Calculated properties

compound; space group; method; result
BaY2SnSe6; P21/m; r²SCAN; "volume of the conventional unit cell 562.0 Å³; number of formula units Z 2"
Co3Ga3Ge; R-3m; r²SCAN; volume of the conventional unit cell (hexagonal axes, 21 atoms) 271.9 Å³
Nb2MoCu; P4/mmm; DFT-LDA; volume of the conventional unit cell (4 atoms) 60.97 Å³
Ge₅Si₂; R3m; r²SCAN; "volume of the conventional unit cell (hexagonal axes) 921.7 Å³; number of atoms in the cell 42"
CaTiZnGa; F4̄3m; r²SCAN; "volume of the conventional unit cell (Z = 4) 311.0 Å³; volume per atom 19.44 Å³"
La₂PdS₅; P1̄; r²SCAN+rVV10; "volume of the conventional unit cell (16 atoms) 372.6 Å³; volume per atom 23.29 Å³"
Mg₄Zn₄SeTe₇; Pmm2; DFT-LDA; "volume of the conventional unit cell 468.1 Å³; number of formula units Z 1"
KNaAg₂Se₂; P3̄m1; r²SCAN+rVV10; "volume of the conventional unit cell 142.4 Å³; number of formula units Z 1; volume per atom 23.73 Å³"